Compound & Space group & System & Method & Remark & Result \\
\hline
TeO$_2$ (tellurium(IV) oxide) & No. 43 & holes & r²SCAN+SOC & - & max. power factor/τ (T = 300 K) 25 ×10¹⁰ W/(m K² s); max. power factor/τ (T = 600 K) 43 ×10¹⁰ W/(m K² s); max. power factor/τ (T = 900 K) 53 ×10¹⁰ W/(m K² s) \\
double perovskite Ba$_2$YSbO$_6$ & - & electrons & HSE06+SOC & - & max. power factor/τ (T = 300 K) 6.9 ×10¹⁰ W/(m K² s); max. power factor/τ (T = 600 K) 25 ×10¹⁰ W/(m K² s); max. power factor/τ (T = 900 K) 48 ×10¹⁰ W/(m K² s) \\
MgIn$_2$GeN$_4$ & No. 121 & electrons & r²SCAN+SOC & - & max. power factor/τ (T = 300 K) 1.5 ×10¹⁰ W/(m K² s); max. power factor/τ (T = 600 K) 4.1 ×10¹⁰ W/(m K² s); max. power factor/τ (T = 900 K) 7.5 ×10¹⁰ W/(m K² s) \\
barium copper scandium oxide (Ba$_2$CuScO$_4$) & No. 123 & holes & r²SCAN+SOC & - & max. power factor/τ (T = 300 K) 23 ×10¹⁰ W/(m K² s); max. power factor/τ (T = 600 K) 28 ×10¹⁰ W/(m K² s); max. power factor/τ (T = 900 K) 26 ×10¹⁰ W/(m K² s) \\
LaZnPO & No. 129 & electrons & HSE06+SOC & - & max. power factor/τ (T = 300 K) 2.8 ×10¹⁰ W/(m K² s); max. power factor/τ (T = 600 K) 7.9 ×10¹⁰ W/(m K² s); max. power factor/τ (T = 900 K) 19 ×10¹⁰ W/(m K² s) \\
barium lanthanum copper selenide (BaLaCuSe$_3$) & No. 63 & holes & HSE06+SOC & - & max. power factor/τ (T = 300 K) 6.4 ×10¹⁰ W/(m K² s); max. power factor/τ (T = 600 K) 15 ×10¹⁰ W/(m K² s); max. power factor/τ (T = 900 K) 24 ×10¹⁰ W/(m K² s) \\
RhSbS$_4$ & No. 12 & holes & r²SCAN+SOC & The undoped crystal's own electrons and holes change the coefficient by 10 μV/K or more up to 10¹⁸ per cm³ at 900 K, and the second set's often at heavier doping and lower temperature too. Those values hang on the gap, and on giving electrons and holes the same relaxation time. r2SCAN usually makes a gap too narrow. HSE06 gives these bands a gap of 1.69 eV & max. power factor/τ (T = 300 K) 36 ×10¹⁰ W/(m K² s); max. power factor/τ (T = 600 K) 61 ×10¹⁰ W/(m K² s); max. power factor/τ (T = 900 K) 72 ×10¹⁰ W/(m K² s) \\
Tl$_3$TaSe$_4$ (thallium tantalum selenide) & No. 217 & electrons & r²SCAN+SOC & - & maximum power factor divided by relaxation time at room temperature with a Seebeck coefficient magnitude of at least 100 μV/K 5.4 ×10¹⁰ W/(m K² s) \\
Ge$_2$Sb$_2$Se$_5$ & No. 164 & holes & HSE06+SOC & - & max. power factor/τ (T = 300 K) 6.7 ×10¹⁰ W/(m K² s); max. power factor/τ (T = 600 K) 6.3 ×10¹⁰ W/(m K² s); max. power factor/τ (T = 900 K) 4.6 ×10¹⁰ W/(m K² s) \\
hexagonal diamond elemental silicon & - & holes & HSE06+SOC & - & max. power factor/τ (T = 300 K) 5.4 ×10¹⁰ W/(m K² s); max. power factor/τ (T = 600 K) 15 ×10¹⁰ W/(m K² s); max. power factor/τ (T = 900 K) 30 ×10¹⁰ W/(m K² s) \\
olivine-type CaYGaO4 & Pnma & electrons & HSE06+SOC & - & max. power factor/τ (T = 300 K) 2.7 ×10¹⁰ W/(m K² s); max. power factor/τ (T = 600 K) 7.7 ×10¹⁰ W/(m K² s); max. power factor/τ (T = 900 K) 14 ×10¹⁰ W/(m K² s) \\
fluorapatite (pentacalcium fluoride triphosphate) & - & electrons & r²SCAN+SOC & - & max. power factor/τ (T = 300 K) 3.0 ×10¹⁰ W/(m K² s); max. power factor/τ (T = 600 K) 8.0 ×10¹⁰ W/(m K² s); max. power factor/τ (T = 900 K) 13 ×10¹⁰ W/(m K² s) \\
CaAg$_2$GeSe$_4$ & No. 23 & holes & r²SCAN+SOC & The undoped crystal's own electrons and holes change the coefficient by 10 μV/K or more up to 10¹⁸ per cm³ at 300 K, up to 10¹⁹ at 600 K and up to 10¹⁹ at 900 K, and the second set's often at heavier doping and lower temperature too. Those values hang on the gap, and on giving electrons and holes the same relaxation time. r2SCAN usually makes a gap too narrow. HSE06 gives these bands a gap of 0.63 eV & max. power factor/τ (T = 300 K) 3.2 ×10¹⁰ W/(m K² s); max. power factor/τ (T = 600 K) 8.9 ×10¹⁰ W/(m K² s); max. power factor/τ (T = 900 K) 16 ×10¹⁰ W/(m K² s) \\
In$_2$GeTe & No. 122 & holes & r²SCAN+SOC & The undoped crystal's own electrons and holes change the coefficient by 10 μV/K or more up to 10¹⁸ per cm³ at 300 K, up to 10¹⁹ at 600 K and up to 10¹⁹ at 900 K, and the second set's often at heavier doping and lower temperature too. Those values, of which some even have their sign reversed, hang on the gap, and on giving electrons and holes the same relaxation time. r2SCAN usually makes a gap too narrow. HSE06 gives these bands a gap of 0.36 eV & maximum power factor divided by relaxation time at room temperature with a Seebeck coefficient magnitude of at least 100 μV/K 5.7 ×10¹⁰ W/(m K² s); maximum power factor divided by relaxation time at 600 K with a Seebeck coefficient magnitude of at least 100 μV/K 22 ×10¹⁰ W/(m K² s) \\
bismuth oxide (Bi$_4$O$_7$) & No. 2 & electrons & r²SCAN+SOC & - & max. power factor/τ (T = 300 K) 5.3 ×10¹⁰ W/(m K² s); max. power factor/τ (T = 600 K) 11 ×10¹⁰ W/(m K² s); max. power factor/τ (T = 900 K) 13 ×10¹⁰ W/(m K² s) \\
luzonite Ga$_{0.75}$Al$_{0.25}$As & No. 215 & electrons & HSE06+SOC & - & max. power factor/τ (T = 300 K) 15 ×10¹⁰ W/(m K² s); max. power factor/τ (T = 600 K) 52 ×10¹⁰ W/(m K² s); max. power factor/τ (T = 900 K) 110 ×10¹⁰ W/(m K² s) \\